Simulation summary

Compound; Space group; Functional; Remark; Result
cubic MgZrIrIn; F-43m, No. 216; DFT (LDA); -; "unit cell volume 275.6 Å³; number of formula units Z 4; volume per atom 17.23 Å³"
tetragonal calcium titanium oxide; P4mm, No. 99; DFT-r2SCAN; -; "unit cell volume (Z = 1) 58.70 Å³; volume per atom 11.74 Å³"
TiNi; P4/mmm; DFT-PBE; -; "unit-cell volume 27.21 Å³; number of atoms in the cell 2; volume per atom 13.60 Å³"
Cs2MgF4; I4/mmm; r²SCAN+rVV10; -; "cell volume 250.9 Å³; number of formula units Z 2"
Pd2Si; P-62m; MACE-MPA-0 (machine-learned potential); -; unit cell volume (9 atoms) 130.1 Å³
ZrRh2; Fd-3m; DFT-r2SCAN; -; "unit-cell volume 393.6 Å³; number of atoms in the cell 24"
tetragonal yttrium arsenate; P4/nbm, No. 125; DFT-r2SCAN; -; unit cell volume (12 atoms) 139.3 Å³
tetragonal GaBP₂; P-4m2, No. 115; DFT-PBEsol; -; volume of the conventional unit cell (Z = 1) 61.87 Å³
trigonal Ni₈AuInSn₂; P3m1, No. 156; DFT-HSE06; -; "conventional cell volume 160.8 Å³; number of formula units Z 1"
monoclinic Pb₅SSe₂Te₂; C2/m, No. 12; PET-MAD-S 1.6 (machine-learned potential); -; "unit cell volume 622.3 Å³; number of formula units Z 2; volume per atom 31.11 Å³"
trigonal selenium; P3₂21, No. 154; DFT-PBEsol; -; "volume of the conventional unit cell 72.18 Å³; number of atoms in the cell 3; volume per atom 24.06 Å³"
gallium(III) phosphide; -; DFT-r2SCAN; -; "volume of the conventional unit cell 161.9 Å³; number of atoms in the cell 8"
TaNb2Ni2Al7; Cm; DFT-r2SCAN; -; "volume of the conventional unit cell 359.5 Å³; number of atoms in the cell 24"
rhombohedral TiVO₃; R-3, No. 148; SevenNet-0 (machine-learned potential); not the ground state; "cell volume (hexagonal axes, 30 atoms) 327.8 Å³; volume per atom 10.93 Å³"
Al2O3; P-1; DFT-r2SCAN; -; "cell volume V 88.40 Å³; number of atoms in the cell 10; volume per atom 8.840 Å³"
GeBi2SeTe3; Imm2; DFT-PBE; -; volume of the conventional unit cell (Z = 2) 483.9 Å³